Computed values

Q: What does r2SCAN+rVV10 give for CsFe2Se3 [Cmcm] (at 300 K)?
A: The phononic part of the thermal conductivity for heat flow along the crystallographic a axis is 0.74 W/m·K, the lattice thermal conductivity κl in the b direction is 0.49 W/m·K and the LTC along the c-axis is 2.8 W/m·K.

Q: What does r2SCAN give for BaPt3In4 [P4/mmm]?
A: The Bader partial charge averaged over Ba sites is 1.33 e, the Bader partial charge averaged over Pt sites is -1.24 e and the Bader partial charge averaged over In sites is 0.60 e.

Task: estimate the HSE06 result for Fe on Zr's site in amorphous ZrO2 (remark: this method missed its lab check; a learned potential made the glass; only 2 of 6 sites gave a value).
Answer: 1σ site-to-site variation in the vertical trap level above EV, charge state change 0 to +1 0.23 eV

Q: What does revPBE give for MnPSe3 [R-3] (remark: it relaxed far from the starting structure)?
A: The calculated min. direct gap is 1.27 eV.
Experimentally, it has an optical gap of 2.5 eV.

Q: What does PET-OMAD-S (machine-learned potential) give for TaMoRuIr5 [Pmm2]?
A: The cell volume per atom is 14.3 Å^3/atom.

Q: What does HSE06 give for C8H14Br2N2O2 [P21/c]?
A: The calculated min. direct gap is 5.61 eV and the calculated E_gap with SO coupling is 5.57 eV.

Q: What does HSE06 give for NdPS [Pnma] (remark: 4f levels left out)?
A: The calculated min. direct gap is 1.21 eV.

Q: What does r2SCAN with HSE06 band edges give for Cl incorporated on the O sublattice in B-Ta2O5 (site 4e at 0 0.1 0.25) (remark: further charges may be stable)?
A: The no-phonon line energy for hole trapping by the defect in charge state 0 is 4.28 eV, the Franck–Condon relaxation energy on hole trapping by the 0 charge state is 0.62 eV, the mean phonon energy ħω for hole capture at q = 0 is 77 meV, the lower limit of the Huang-Rhys parameter for hole capture at q = 0 is 8.0, the classical energy barrier for hole capture by multiphonon emission at charge 0 is 5.46 eV and the free-to-bound emission peak (radiative hole capture, initial q = 0) is 3.66 eV.

Q: What does r2SCAN+rVV10 give for C16H18N2O3 [P21]?
A: The effective hole mass mh parallel to [101] is 8.4 m₀ and the hole mass along the b-axis is 14 m₀.

Task: estimate the r2SCAN+rVV10 result for In2SnI2Cl2 [Immm].
Answer: energy above the convex hull 71 meV/atom, energy of cohesion 2.80 eV atom⁻¹, mass density 4.72 g/cm^3 and formation energy per atom including spin-orbit coupling -0.746 eV atom⁻¹

Task: estimate the r2SCAN result for HgMnGa4S8 [P-4].
Answer: electric field gradient (EFG) Vzz at manganese nuclei 2.47 ×10²¹ V/m², manganese electric field gradient (EFG) asymmetry parameter 0.00, modulus of the manganese nuclear quadrupole coupling e²Qq/h 19.7 MHz and frequency of the uppermost Mn NQR line 5.92 MHz

Q: What does r2SCAN give for Ta4NiPt [P4/mcc]?
A: The cell volume per atom is 16.5 Å^3/atom.

Q: What does r2SCAN+rVV10 give for KSrSnCl5 [C2/c]?
A: The electric field gradient (EFG) Vzz at potassium nuclei is 1.38 ×10²¹ V/m², the potassium electric field gradient (EFG) asymmetry parameter is 0.19, the modulus of the potassium nuclear quadrupole coupling e²Qq/h is 2.01 MHz, the frequency of the uppermost K NQR line is 1.01 MHz, the electric field gradient (EFG) Vzz at strontium nuclei is -5.10 ×10²¹ V/m² and the strontium electric field gradient (EFG) asymmetry parameter is 0.85.

Q: What does PBEsol+DMFT give for HfMoSi2C4 [P3m1] (+2% biaxial strain in the (0001) plane)?
A: The largest long-lived d-shell local moment in the paramagnetic state is 0.268 μ_B, the maximum equal-time d-shell moment is 1.746 μ_B and the quasiparticle mass enhancement factor m*/mb is 1.204.

Task: estimate the r2SCAN+U result for a random alloy of GdV0.5Ti0.5O3 [Pnma].
Answer: alloy mixing energy E_mix -9.8 meV/atom, Ω (regular solution model) -0.196 eV per shared site, net spin magnetization 1.10 Bohr magnetons per atom, mass density 7.22 g/cm^3 and volume in excess of the Vegard's law prediction 0.1 %

Q: What does r2SCAN give for rock-salt PdH (remark: metallic, and in good metals electrons carry most of the heat)?
A: The bulk modulus divided by modulus of rigidity is 4.95, the longitudinal sound velocity is 4.80 km/s, the transverse sound velocity is 1.92 km/s, the Debye-averaged speed of sound is 2.17 km/s, the ΘD is 315 K and the minimum lattice thermal conductivity is 1.1 W/m·K.
Measurements on it find a Debye temperature of 220 K.

Task: estimate the r2SCAN result for ScNiIr [Imma].
Answer: free-carrier plasma energy without interband screening 3.97 eV, smallest principal value of unscreened ħω_p 3.85 eV, −Re(ε)/Im(ε) at a wavelength of 633 nm 0.22, αs (opaque sample) 35 %, daylight transmission at 10 nm thickness 16 % and bandwidth of hyperbolic dispersion 0.00 eV

Q: What does B3LYP+SOC give for InGa3As2Sb2 [Amm2] (at 8 GPa) (remark: doubtful: the k-mesh, or the interpolation on it, may be too coarse)?
A: The calculated band-gap energy is 0.55 eV.

Q: What does HSE06+D3 give for SiGeSb2Se6 [R3]?
A: The cell length a is 6.716 Å, the unit-cell parameter c is 20.75 Å, the mass density is 5.027 g/cm^3 and the avg. NN distance rNN is 2.428 Å.

Q: What does r2SCAN+rVV10 give for Cs3In2I7 [I4/mmm]?
A: The free-carrier plasma energy without interband screening is 2.34 eV, the smallest principal value of unscreened ħω_p is 0.16 eV, the position of the lowest plasmon resonance is 1.37 eV, the onset of interband transitions is 2.30 eV, the transparency window width above the plasmon energy is 0.94 eV and the αs (opaque sample) is 75 %.

Q: What does r2SCAN+rVV10 with HSE06 band edges give for N incorporated on the S sublattice in MoSeS [P-3m1]?
A: The (0/−1) thermodynamic transition level above the valence band edge is 0.30 eV and the (0/−1) thermodynamic transition level below the conduction band edge is 0.96 eV.

Task: estimate the r2SCAN result for a neutral Sb vacancy in HoCuSb2 [P4/nmm] (site 2b at 0.75 0.25 0.5, Sb-rich).
Answer: defect formation energy without geometry optimisation 0.91 eV and ΔM_tot (excluding 4f moments) 0.0 μ_B

Task: estimate the HSE06 result for RhBrCl2 [C2/m].
Answer: calculated band gap of the monolayer 3.07 eV

Q: What does HSE06 give for BeNa2F4 [I-42m]?
A: The calculated smallest valence-to-conduction band gap at the same k-point is 9.399 eV.